First-principles data

La2Cu5Al5 in Pmmm / r2SCAN meta-GGA / 3p orbital population per Al atom (occupied states) 2.5 / centroid of the occupied Al 3p PDOS (E_F = 0) -3.18 eV
Pt₅Ni₂Si in Pbam, No. 55 / r2SCAN meta-GGA / 3d orbital population per Ni atom (occupied states) 8.7 / centroid of the occupied Ni 3d PDOS (E_F = 0) -2.17 eV / 5d orbital population per Pt atom (occupied states) 9.0 / centroid of the occupied Pt 5d PDOS (E_F = 0) -3.80 eV / 3p orbital population per Si atom (occupied states) 2.8 / centroid of the occupied Si 3p PDOS (E_F = 0) -5.69 eV